orthorhombic SmZn2 [Imma] / r2SCAN / maximum ρλ over the transport axes 16.6 ×10⁻¹⁶ Ω m²
monoclinic Zr2Co2Ga [C2/c] / r2SCAN / maximum ρλ over the transport axes 34.3 ×10⁻¹⁶ Ω m²
orthorhombic Sc2Pd3Ga5 [Cmc2_1] / r2SCAN / maximum ρλ over the transport axes 54.2 ×10⁻¹⁶ Ω m²
hexagonal BaAlSi [P-6m2] / r2SCAN / maximum ρλ over the transport axes 46.7 ×10⁻¹⁶ Ω m²
orthorhombic Ti6Co5Cu [Immm] / r2SCAN / maximum ρλ over the transport axes 13.5 ×10⁻¹⁶ Ω m² / transport spin polarization 63 %
orthorhombic Y2Mg3Ni2 [Cmmm] / r2SCAN / maximum ρλ over the transport axes 15.6 ×10⁻¹⁶ Ω m²
tetragonal AuAs3Te4 [I4/mmm] / r2SCAN+rVV10 / maximum ρλ over the transport axes 12.9 ×10⁻¹⁶ Ω m²
tetragonal Ti4AlGe6Si [I-4m2] / r2SCAN / maximum ρλ over the transport axes 105 ×10⁻¹⁶ Ω m²